| formula | space group | method | result |
|---|---|---|---|
| TlGaO2 | R32 | r²SCAN | cell volume (hexagonal axes) 375.1 Å³; number of formula units Z 6 |
| Sr<sub>3</sub>Ag<sub>2</sub>Zn<sub>2</sub>Sb<sub>4</sub> | P-3m1, trigonal | MACE-MPA-0 (machine-learned potential) | cell volume (Z = 1) 312.1 Å³; volume per atom 28.37 Å³ |
| Hf<sub>3</sub>CN<sub>2</sub> | Fmmm, orthorhombic | PET-MAD-S 1.6 (machine-learned potential) | cell volume (24 atoms) 286.3 Å³ |
| MgZn<sub>6</sub>Ga<sub>6</sub> | Immm, orthorhombic | r²SCAN | cell volume (26 atoms) 430.8 Å³ |
| Zr<sub>2</sub>N<sub>2</sub>Se | P-3m1, trigonal | HSE06+D3 | cell volume (Z = 1) 73.35 Å³ |
| MgCd3O4 | Pm-3m | PBEsol | cell volume 99.02 Å³; number of formula units Z 1 |
| Tm2AlS | Cmcm | HSE06 | cell volume (Z = 4) 348.3 Å³ |
| Ba<sub>2</sub>AuP | R-3m, rhombohedral | r²SCAN | cell volume (hexagonal axes) 440.6 Å³; number of formula units Z 3; volume per atom 36.72 Å³ |